Calculated properties

Q: What does r²SCAN give for Li2SrSiO4 in P3121 (at 600 K)?
A: The cubic forces at classical thermal displacements percent of harmonic is 23, the four phonon percent of heat carrying phonons scattering is 9 and the tunnelling percent of conductivity is 30.

Q: What does r²SCAN give for CuCrTiS<sub>4</sub> in Imma, No. 74?
A: The electrons per atom (filled shells, S 3p) is 4.7 and the band centre from the Fermi level (filled shells, S 3p) is -3.75 eV.

Task: estimate the r²SCAN+rVV10 result for melt-quenched amorphous Y<sub>2</sub>O<sub>3</sub> (remark: a learned potential made the glass).
Answer: mean Born charge (O) -2.44 e and mean Born charge (Y) 3.66 e

Q: What does r²SCAN+U give for a randomly substituted solid solution of Ni<sub>x</sub>Mg<sub>1−x</sub>MoO<sub>4</sub> (x = 0.5) in P2/c, No. 13?
A: The mean nearest neighbour distances (Ni–O) is 2.07 Å and the mean nearest neighbour distances (Mg–O) is 2.09 Å.

Task: estimate the r²SCAN result for Rb3LuBr6 in R-3.
Answer: mean electronic relative permittivity 2.601, long-wavelength refractive index (mean over directions) 1.613 and birefringence (extraordinary less ordinary index) 0.011

Task: estimate the r²SCAN + spin-orbit coupling result for Sr4MnF10 in I4/m.
Answer: magnetic anisotropy constant 0.0065 MJ/m³, magnetic anisotropy energy 0.0093 meV per magnetic atom and spin magnetisation 0.26 T

Task: estimate the r²SCAN+D3(BJ) result for GaSeBr in P2<sub>1</sub>/m, No. 11 (fixed GaSeCl cell).
Answer: lowest optical phonon at the zone centre (negative if imaginary) 44.09 cm⁻¹

Q: What does r²SCAN give for LaCuAs in P6<sub>3</sub>/mmc, No. 194?
A: The nearest neighbours (Cu–As) is 2.40 Å and the nearest neighbours (La–Cu) is 3.23 Å.

Task: estimate the HSE result for MnAu<sub>5</sub> in Cmmm, No. 65.
Answer: lowest optical phonon at the zone centre (negative if imaginary) 59.43 cm⁻¹

Q: What does r²SCAN + spin-orbit coupling give for MgCdSnF<sub>6</sub> in P312, No. 149?
A: The valence spin splitting is 1 meV, the conduction spin splitting is 0.00 meV and the conduction spin splitting coefficient α is 0.06 eV Å.

Task: estimate the r²SCAN result for GdAl<sub>22</sub>O<sub>34</sub> in P-1, No. 2.
Answer: bulk over shear modulus 2.25, longitudinal sound speed 8.67 km/s, transverse sound speed 4.58 km/s, mean sound speed 5.12 km/s, Debye temperature 692 K and minimum lattice thermal conductivity 2.0 W/(m K)

Task: estimate the a hydrogen-like model (on r²SCAN+rVV10's band mass) result for a substitutional Na impurity at the Cd site (NaCd) in ordered Cd<sub>0.75</sub>Zn<sub>0.25</sub>Te in I-42m, No. 121 (remark: a hydrogen-like estimate).
Answer: defect's deepest level, from the nearer band edge 0.06 eV and dopant acceptor level above the valence-band top 0.06 eV

Task: estimate the r²SCAN, from the optical spectrum result for Na<sub>5</sub>Mg<sub>3</sub>SbN in P4mm, No. 99 (wavelength: 800, thickness: 10).
Answer: plasma energy of the free electrons 3.25 eV

Q: What does r²SCAN + spin-orbit coupling give for CuSnSeF in P4/nmm, No. 129 (remark: The undoped crystal's own electrons and holes change the coefficient by 10 μV/K or more up to 10¹⁸ per cm³ at 600 K and up to 10¹⁹ at 900 K, and the second set's often at heavier doping and lower temperature too. Those values, of which some even have their sign reversed, hang on the gap, and on giving electrons and holes the same relaxation time. r2SCAN usually makes a gap too narrow. HSE06 gives these bands a gap of 1.23 eV)?
A: The undoped conductivity over relaxation time (a, 600 K) is 0.015 ×10¹⁸ per Ω m s, the undoped conductivity over relaxation time (a, 900 K) is 0.32 ×10¹⁸ per Ω m s, the undoped conductivity over relaxation time (c, 600 K) is 0.0087 ×10¹⁸ per Ω m s and the undoped conductivity over relaxation time (c, 900 K) is 0.17 ×10¹⁸ per Ω m s.

Q: What does r²SCAN give for Ca<sub>5</sub>Ni<sub>15</sub>B<sub>4</sub> in P6<sub>3</sub>/mmc, No. 194?
A: The shear modulus is 63.5 GPa, the Young's modulus is 164 GPa, the Poisson ratio is 0.29, the density is 6.13 g/cm³, the hydrostatic bulk modulus is 130 GPa and the universal anisotropy index is 0.07.

Task: estimate the HSE06 + spin-orbit coupling result for Ag<sub>2</sub>CuAsS<sub>4</sub> in I-4, No. 82.
Answer: undoped Seebeck coefficient (a, 900 K) -378 μV/K and undoped Seebeck coefficient (c, 900 K) -364 μV/K